With r2SCAN meta-GGA, we obtain for hexagonal ErPtIn [P6̄2m] a reflectivity at 450 nm of 50 %, a reflectivity at 550 nm of 49 %, a reflectivity at 633 nm of 47 % and a reflectivity at 650 nm of 46 %.
Calculations on tetragonal LaNiRhSbP [P4/nmm] with r2SCAN meta-GGA yield a net spin moment of 0.00 μB per atom.
With r2SCAN with HSE06 band edges, we obtain for a Mg substitutional on Al (Mg_Al) in trigonal YAlTeO₆ [P3̄1c] (remark: further charges may be stable) an emission linewidth at 300 K for electron capture by the 0 charge state of 0.72 eV.
With r2SCAN+rVV10, from the Fermi surface, we obtain for Sr6Ge5N2 [Pmmn] an average plasma frequency ω_p of 1.89 eV.
With DD-RSH-CAM, we obtain for hexagonal FrPbCO₃F [P6̄m2] a theoretical maximum bandgap in the neighbourhood of the Fermi energy of 6.236 eV and a theoretical electronic gap between occupied and empty levels of 6.236 eV.
With r2SCAN meta-GGA, we obtain for orthorhombic Zr₇Co₂Pt₂ [Imm2] an elastic stiffness C11 of 174 GPa, an elastic stiffness C12 of 101 GPa, an elastic stiffness C13 of 102 GPa, an elastic stiffness C22 of 172 GPa, an elastic stiffness C23 of 127 GPa and an elastic stiffness C33 of 160 GPa.
Calculations on Sc2Pt2Ge3 [Cmcm] with r2SCAN meta-GGA yield a first-neighbor distance r(Ge–Ge) of 2.39 Å, a shortest Pt–Ge bond length of 2.43 Å and a shortest Sc–Ge bond length of 2.87 Å.
Calculations on TaNi₂/AlN(101̄0) with r2SCAN meta-GGA yield an interface energy E_int of 2.66 J m⁻².
With HSE06 hybrid DFT, we obtain for L12 TiAl3 [Pm-3m] (+0.75% biaxial strain in the (001) plane) a density of electronic states g(E) within roughly 0.2 eV on either side of the Fermi level of 0.456 states/eV per atom and a mean magnitude of the group velocity on the Fermi surface of 6.427 10⁵ m/s.
Calculations on rhombohedral Pd₄Al₃ [R3̄] with r2SCAN meta-GGA yield a dip position in the reflection spectrum of 390 nm and a reflectivity at the dip of 26 %.
With r2SCAN meta-GGA, we obtain for ZrAlGe [Cmcm] an abs(C_Q) for Al of 0.599 MHz, a highest Al NQR frequency of 0.179 MHz, an EFG V_zz (Ge) of 16.0 ×10²¹ V/m², an EFG asymmetry (Ge) of 0.37, an abs(C_Q) for Ge of 76.0 MHz and a highest Ge NQR frequency of 12.5 MHz.
With r2SCAN meta-GGA, we obtain for trigonal Rb₂GdDyO₄ [P3̄m1] an electron effective mass in the ab plane of 0.67 m_0 and an electron effective mass along the c axis of 0.93 m_0.